Simulation summary

According to PET-MAD-S 1.6 (machine-learned potential), In3ZnPTe4 [P1] has a cell volume of 287.9 Å³ and a number of formula units Z of 1. At the PBE+D3(BJ) level, LiSi2N3 [Cmc21] shows a cell volume of 231.2 Å³ and a number of atoms in the cell of 24. According to r2SCAN+rVV10, Pt5Pd [P4/mmm] has a cell volume (6 atoms) of 90.15 Å³. At the GGA-PBEsol level, chalcopyrite magnesium silicon phosphide shows a cell volume of 331.4 Å³ and a number of atoms in the cell of 16. According to GGA-PBE, BaSnZr2O6 [Pmm2] has a cell volume of 151.2 Å³ and a number of formula units Z of 1. According to GGA-PBEsol, Ru2WZr3Si3 [Amm2] has a cell volume (18 atoms) of 284.6 Å³ and a volume per atom of 15.81 Å³. At the r²SCAN level, AlPdAg5 [P1] shows a cell volume of 115.8 Å³ and a number of formula units Z of 1. According to MACE-MPA-0+D3(BJ) (machine-learned potential), NbTaP2 [Imm2] has a cell volume of 120.3 Å³ and a number of formula units Z of 2.